## Si4GeC (space group Pm), gallium dopant on a silicon site (Ga(Si)) (site 7 of 8), 1 of 24 replaced
PBE results
remark: doubtful: it includes the strain energy of another functional's geometry
substitutional energy: -0.44 eV

## β-gallium sesquioxide (space group C2/m), fluorine dopant on an oxygen site (F(O)) (site 1 of 3), 1 of 18 replaced
PBE results
substitutional energy: 0.88 eV

## Sc3Ta3Al2N2 (space group Amm2), Ga substituting for Al (11-fold site), 1 in 6
SevenNet-l3i5 (machine-learned potential) results
substitutional energy: -0.35 eV

## HfZr2N3 (space group P-3m1), tantalum dopant on a zirconium site (Ta(Zr)), 1 of 8 replaced
WC results
remark: doubtful: it includes the strain energy of another functional's geometry
substitutional energy: 1.81 eV

## luzonite-type In0.25Ga0.75As, tin dopant on a gallium site (Sn(Ga)), 1 of 12 replaced
r2SCAN+D3(BJ) results
remark: doubtful: it includes the strain energy of another functional's geometry
substitutional energy: 1.50 eV

## zinc blende gallium mononitride (space group F-43m), oxygen dopant on a nitrogen site (O(N)), 1 of 16 replaced
r2SCAN+D3(BJ) results
remark: doubtful: it includes the strain energy of another functional's geometry
substitutional energy: -0.72 eV

## ordered Sb2Se1.5Te1.5 (space group P-1), sulfur dopant on a selenium site (S(Se)) (6-fold site), 1 of 9 replaced
PET-OMAD-S+D3(BJ) (machine-learned potential) results
substitutional energy: -0.11 eV

## LaBiFe2O6 (space group R3), cadmium dopant on an iron site (Cd(Fe)) (site 1 of 2), 1 of 6 replaced
PBE results
substitutional energy: 1.68 eV